DFT results

Q: What does r2SCAN+SOC give for FeNi2InN (P4/mmm)?
A: The orbital moments (spins along c, Fe) is 0.052 μB, the orbital moments (spins along c, Ni) is 0.009 μB, the orbital moments (spins along c, N) is 0.000 μB, the orbital moments (spins along a, Ni) is 0.009 μB and the orbital moments (spins along a, N) is 0.003 μB.

Q: What does r2SCAN+rVV10 give for AgHgCl4 (P21/c)?
A: The theoretical band gap is 0.36 eV.

Task: estimate the r2SCAN meta-GGA result for an YbCu4Cd(110) slab (F-43m) (top layer half a plane of Cu, then YbCu2Cd).
Answer: surface energy 1.46 J/m2

Task: estimate the r2SCAN+rVV10 with HSE06 band edges result for Na3OCl(110) deposited on tin dioxide (110), lattice match 2.
Answer: valence offset (film less substrate) 2.65 eV and conduction offset (film less substrate) 3.46 eV

Q: What does r2SCAN+U give for Ni4MoO5 (I4/m)?
A: The magnetic moment is 0.00 μB/atom.

Task: estimate the r2SCAN+SOC result for Sr2LaF8 (Immm).
Answer: magnetic anisotropy constant 0.016 MJ/m³, magnetic anisotropy energy 0.0076 meV per magnetic atom and spin magnetisation 0.08 T

Task: estimate the r2SCAN+rVV10 result for Cr2SiBi (P4/nmm).
Answer: largest atomic moment 3.24 μB, magnetisation 0.00 T, size of the spin polarisation at Fermi level 0.00 % and lead of parallel spins over the best other order -97 meV per magnetic atom

Task: estimate the PBEsol+U result for Cs3MnO3 (P-1).
Answer: static dielectric constant 11.1

Task: estimate the r2SCAN meta-GGA result for NaScP2S6 (Fdd2) (calculated at 300 K).
Answer: lattice thermal conductivity within one 100 nm grain (a) 0.60 W/(m K), lattice thermal conductivity within one 100 nm grain (b) 0.99 W/(m K) and lattice thermal conductivity within one 100 nm grain (c) 1.3 W/(m K)

Task: estimate the HSE06 hybrid DFT result for α-Li5AlO4.
Answer: theoretical least direct gap 6.65 eV and theoretical band gap with spin-orbit coupling 6.63 eV

Task: estimate the PET-OMat-S (machine-learned potential) result for La2CoGa8 (P4/mmm) (+2% [100] uniaxial strain, lateral dimensions fixed).
Answer: energy relative to the unstrained cell 3.019 meV/atom and uniaxial stress, positive in tension 2.312 GPa

Task: estimate the r2SCAN meta-GGA result for Y5PtIn4 (P4/mmm).
Answer: magnetisation 0.007 T and spin polarisation at Fermi level -1 %

Q: What does r2SCAN meta-GGA give for Sc4Zr3O12 (P-1) (calculated at 600 K)?
A: The lattice thermal conductivity is 2.3 W/(m K), the isotopically pure lattice thermal conductivity is 2.3 W/(m K), the lattice thermal conductivity in 100 nm grains is 2.1 W/(m K), the lattice thermal diffusivity is 0.70 mm²/s, the isochoric heat capacity is 3.27 MJ/(m³ K) and the heat capacity weighted anharmonic linewidth percent of frequency is 7.7.

Task: estimate the r2SCAN+U result for NiSn(BO3)2 (R-3).
Answer: energy above hull 0.0 meV/atom, density 5.17 g/cm³ and formation energy with spin-orbit coupling -2.201 eV/atom

Q: What does r2SCAN meta-GGA give for Ca2ZnP (Amm2)?
A: The plasma frequency is 2.64 eV, the rms Fermi velocity is 5.23 ×10⁵ m/s, the resistivity times mean free path is 38.4 ×10⁻¹⁶ Ω m², the lowest plasma frequency is 0.81 eV, the highest plasma frequency is 4.41 eV and the resistivity times mean free path along best axis is 14.2 ×10⁻¹⁶ Ω m².

Q: What does r2SCAN meta-GGA give for TaFe2Pd9 (P4/mmm)?
A: The mean Bader basin volume (Ta) is 12.6 Å³, the mean Bader basin volume (Fe) is 11.1 Å³ and the mean Bader basin volume (Pd) is 15.7 Å³.

Task: estimate the r2SCAN meta-GGA result for Sc6GeP2Se3 (C2/m).
Answer: unscreened plasma energy of free electrons 3.91 eV, least unscreened plasma energy over polarisations 3.41 eV, lowest plasmon 17.86 eV, sunlight absorbed by an opaque piece 60 %, daylight through a 10 nm film 42 % and width of hyperbolic range 0.05 eV

Task: estimate the r2SCAN meta-GGA result for the 119Sn Mössbauer spectrum of SnP4O12 (C2/c).
Answer: isomer shift against CaSnO3 or SnO2 (Sn) -0.28 mm/s, quadrupole splitting (Sn) 0.82 mm/s, field gradient Vzz (Sn) -9.26 ×10²¹ V/m² and field gradient's asymmetry (Sn) 0.68

Q: What does r2SCAN meta-GGA give for BaPt2In2 (I4/mmm)?
A: The nearest neighbours (Pt–In) is 2.70 Å and the nearest neighbours (Ba–Pt) is 3.57 Å.

Q: What does r2SCAN meta-GGA give for HfPt2Ag (P4/mmm)?
A: The states at Fermi level with spin-orbit coupling is 0.25 per eV per atom.

Task: estimate the r2SCAN meta-GGA result for RbFeGaF6 (P312).
Answer: largest spin moment on one atom 3.605 μB

Task: estimate the r2SCAN with HSE06 band edges result for F on Se's site in Cu2ZnGeSe2S2 (Pmn21).
Answer: transition level above valence band (+1/-1) 0.80 eV and transition level below conduction band (+1/-1) 0.65 eV

Task: estimate the DFT (PBEsol) result for InY2Pd3 (P4/mmm).
Answer: lowest optical phonon at the zone centre (negative if imaginary) 63.00 cm⁻¹

Task: estimate the r2SCAN meta-GGA result for Y2Pd4InGe3 (P-4m2).
Answer: electrons per atom (filled shells, In 5p) 2.1, band centre from the Fermi level (filled shells, In 5p) -3.50 eV, electrons per atom (filled shells, Ge 4s) 1.4, band centre from the Fermi level (filled shells, Ge 4s) -9.11 eV, electrons per atom (filled shells, Ge 4p) 2.9 and band centre from the Fermi level (filled shells, Ge 4p) -3.35 eV